At the HSE level, monoclinic C6H4Cl2O2S (P21/c) shows a computed energy band gap of 4.17 eV.
At the HSE level, monoclinic Cd1 Cl4 Cs1 K1 (P21/m) shows a computed energy band gap of 5.27 eV.
At the r²SCAN level, the (001) surface of LaCuIn2 (Cmcm) (10.9 Å film) shows a computed energy band gap of 0.00 eV.
At the AM05 level, monoclinic Ag1 Cs1 Rb1 Sb1 (P21/m) shows a computed energy band gap of 1.16 eV.
According to HSE, tetragonal Cd1 Ge1 Hg1 Se4 (I-4) has a computed energy band gap of 1.49 eV.
According to HSE, monoclinic zinc acetate dihydrate (C2/c) has a computed energy band gap of 6.97 eV.
At the HSE06+D3 level, triclinic C6H10ClNO2 (P-1) shows a computed energy band gap of 6.79 eV.
At the N12-SX level, orthorhombic As1 Ba2 Sb1 Zn1 (Cmc21) shows a computed energy band gap of 0.56 eV.
According to HSE, Cu2HfTe2Se (C2/m) has a computed energy band gap of 0.48 eV.
At the HSE12s level, moganite (silica) (C2/c) ((100) in-plane biaxial strain of -1.5%) shows a computed energy band gap of 8.16 eV. In experiments on unstrained SiO2 (hexagonal, P3121), the band gap is 8.9 eV (direct).
At the HSE06+D3 level, tetragonal Al1 K1 Te2 (I-42d) shows a computed energy band gap of 3.01 eV.
According to r²SCANh, triclinic Ca32 Mn1 N32 Ti7 (P1) has a computed energy band gap of 1.42 eV.